## Mn-Pd-Zn compound MnPd4Zn3 [Pmmm, No. 47]
hybrid DFT (HSE06) results
net moment: 4.88 μB/formula unit

## KNaMg2H2F4 [Cmmm, No. 65]
r²SCAN+rVV10 results
net moment: 0.00 μB/formula unit

## Co-Pt-Al compound CoPtAl2 [P1, No. 1]
BEEF-vdW results
remark: another spin order may be lower
net moment: 0.65 μB/formula unit

## rubidium cobalt oxide Rb2Co2O5 [Fdd2, No. 43]
r²SCAN+U results
net moment: 0.00 μB/formula unit

## yttrium nitride Y3N2 [R-3m, No. 166]
r²SCAN+D4 results
net moment: 0.00 μB/formula unit

## Ru2Be2Si [I4/mmm]
DFT (r2SCAN) results
net moment: 0.00 μB/formula unit

## KVO2(OH) [Pm, No. 6]
r²SCAN+rVV10 results
net moment: 0.00 μB/formula unit

## Te6O11Cl2 [Cmcm, No. 63]
r²SCAN+rVV10 results
net moment: 0.00 μB/formula unit

## niobium vanadium silicide NbVSi4 [P2, No. 3]
DFT-PBE results
net moment: 0.00 μB/formula unit

## manganese platinum oxide MnPtO4 [I4_1md, No. 109]
DFT (r2SCAN) results
net moment: 0.00 μB/formula unit

## Tm-Pd-Sn compound TmPd2Sn [Fm-3m, No. 225]
OFR2 results
remark: other calculations of this phase find no net moment
net moment: 1.54 μB/formula unit

## MnRuNiAl [F-43m]
DFT (r2SCAN) results
net moment: 4.06 μB/formula unit